We ran DFT-r2SCAN on Ba9Ge4O (I4/m, tetragonal) and found that its mean on-site interatomic force constant (IFC) for Ba is 47 N/m, its mean on-site interatomic force constant (IFC) for Ge is 48 N/m and its mean on-site interatomic force constant (IFC) for O is 48 N/m.
We ran r2SCAN+U on Y2FeSbO7 (Imma) and found that its mean on-site interatomic force constant (IFC) for Y is 194 N/m, its mean on-site interatomic force constant (IFC) for Fe is 231 N/m, its mean on-site interatomic force constant (IFC) for Sb is 621 N/m and its mean on-site interatomic force constant (IFC) for O is 210 N/m.
We ran r2SCAN+rVV10 on CsTmSiS4 (P212121) and found that its mean on-site interatomic force constant (IFC) for Cs is 30 N/m, its mean on-site interatomic force constant (IFC) for Tm is 127 N/m, its mean on-site interatomic force constant (IFC) for Si is 328 N/m and its mean on-site interatomic force constant (IFC) for S is 146 N/m.
When AsH2ScSr (Cmcm, orthorhombic) is calculated with DFT-r2SCAN, the mean on-site interatomic force constant (IFC) for Sr is 85 N/m, the mean on-site interatomic force constant (IFC) for Sc is 140 N/m, the mean on-site interatomic force constant (IFC) for As is 114 N/m and the mean on-site interatomic force constant (IFC) for H is 50 N/m.
When AgBiP2Se6 (R-3, rhombohedral) is calculated with r2SCAN+rVV10, the mean on-site interatomic force constant (IFC) for Ag is 22 N/m, the mean on-site interatomic force constant (IFC) for Bi is 90 N/m, the mean on-site interatomic force constant (IFC) for P is 276 N/m and the mean on-site interatomic force constant (IFC) for Se is 112 N/m.
We ran DFT-r2SCAN on hexaindium heptasulfide (P21/m, monoclinic) and found that its mean on-site interatomic force constant (IFC) for In is 100 N/m and its mean on-site interatomic force constant (IFC) for S is 101 N/m.
When AuCuF6 (R-3, rhombohedral) is calculated with DFT-r2SCAN, the mean on-site interatomic force constant (IFC) for Cu is 310 N/m, the mean on-site interatomic force constant (IFC) for Au is 465 N/m and the mean on-site interatomic force constant (IFC) for F is 106 N/m.
When As2Mn2Sr (I4/mmm, tetragonal) is calculated with DFT-r2SCAN, the mean on-site interatomic force constant (IFC) for Sr is 40 N/m, the mean on-site interatomic force constant (IFC) for Mn is 112 N/m and the mean on-site interatomic force constant (IFC) for As is 115 N/m.
When Mn3O8Zn2 (C2/m, monoclinic) is calculated with r2SCAN+U, the mean on-site interatomic force constant (IFC) for Zn is 143 N/m, the mean on-site interatomic force constant (IFC) for Mn is 478 N/m and the mean on-site interatomic force constant (IFC) for O is 241 N/m.
We ran DFT-r2SCAN on barium orthotellurate (R-3, rhombohedral) and found that its mean on-site interatomic force constant (IFC) for Ba is 109 N/m, its mean on-site interatomic force constant (IFC) for Te is 661 N/m and its mean on-site interatomic force constant (IFC) for O is 162 N/m.
When NiTi2S4 (C2/m) is calculated with DFT-r2SCAN, the mean on-site interatomic force constant (IFC) for Ni is 66 N/m, the mean on-site interatomic force constant (IFC) for Ti is 132 N/m and the mean on-site interatomic force constant (IFC) for S is 152 N/m.
When Ca2N3V (C2/c, monoclinic) is calculated with DFT-r2SCAN, the mean on-site interatomic force constant (IFC) for Ca is 114 N/m, the mean on-site interatomic force constant (IFC) for V is 640 N/m and the mean on-site interatomic force constant (IFC) for N is 232 N/m.